* hexagonal SrZnOTe [P6_3mc]: HISS conventional cell volume 187.1 Å³, number of formula units Z 2
* cubic RhAl (rhodium aluminide) [P2_13]: PBEsol unit-cell volume (8 atoms) 109.1 Å³
* tetragonal CuInGe2P4 [P-42_1m]: r²SCAN+rVV10 cell volume (Z = 2) 327.7 Å³
* triclinic BaAg2SnS3Te [P1]: PBEsol unit cell volume (Z = 1) 210.7 Å³, volume per atom 26.33 Å³
* orthorhombic SiO2 (silicon dioxide) [C222_1]: BKS (force field) unit cell volume 355.6 Å³, number of formula units Z 8
* rhombohedral thallium magnesium niobium oxide Tl3Mg2Nb3O14 [R-3m]: r2SCAN volume of the unit cell (hexagonal axes) 827.6 Å³, number of formula units Z 3
* triclinic SrCuAgGeSSe3 [P1]: MACE-MPA-0 (machine-learned potential) cell volume (8 atoms) 191.9 Å³
* monoclinic ordered GeS0.5Se0.5Te [C2]: PBEsol unit cell volume 347.2 Å³, number of atoms in the cell 12, volume per atom 28.94 Å³
* tetragonal NaSbN2 [I-42d]: r2SCAN unit cell volume (Z = 4) 246.6 Å³
* orthorhombic Pb4Si4Ge5C3 [Imm2]: vdW-DF2 (remark: doubtful: it relaxed to a cell whose proportions differ from the given one's by over 8%) unit-cell volume (32 atoms) 800.7 Å³, volume per atom 25.02 Å³
* tetragonal lithium silver gallium telluride LiAgGa2Te4 [I-4]: vdW-DF3-opt1 conventional cell volume 477.2 Å³, number of formula units Z 2
* tetragonal Zn5Se4S [I-4]: r2SCAN cell volume V 441.2 Å³, number of formula units Z 2
* tetragonal gallium aluminum phosphide Ga4AlP5 [I-4]: PET-OMAD-S (machine-learned potential) unit cell volume 403.6 Å³, number of formula units Z 2
* TaVN2 [P3m1]: r2SCAN conventional cell volume 136.7 Å³, number of formula units Z 3
* monoclinic BeHgZn8Se6Te4 [C2]: r2SCAN volume of the unit cell (Z = 2) 998.2 Å³
* Mg3CdWO6 [R3m]: PBEsol unit cell volume (hexagonal axes, 33 atoms) 416.2 Å³
* Sr2MgPBi [P4/mmm]: TM unit cell volume 160.6 Å³, number of atoms in the cell 5
* monoclinic Hf2PNSe [P2_1/m]: r²SCAN+rVV10 volume of the unit cell (Z = 4) 366.4 Å³, volume per atom 18.32 Å³
* monoclinic KHTeO3 [P2_1]: r²SCAN+rVV10 cell volume V (12 atoms) 193.0 Å³
* tetragonal Sc-Cu compound Sc2Cu3 [I4/mmm]: r2SCAN unit cell volume (Z = 2) 157.2 Å³, volume per atom 15.72 Å³
* monoclinic Li2WO3(TeO3) [P2_1/c]: BEEF-vdW volume of the unit cell (Z = 4) 516.0 Å³
* Sn4SiGe3 [P3m1]: PBEsol unit cell volume 224.9 Å³, number of formula units Z 1
* cubic Cs2FeCdC6N6 [Fm-3m]: PET-MAD-S 1.6 (machine-learned potential) unit-cell volume (64 atoms) 1232 Å³, volume per atom 19.25 Å³
* Cd2AuAlSe4 [I-42m]: r²SCAN+rVV10 unit cell volume 417.0 Å³, number of formula units Z 2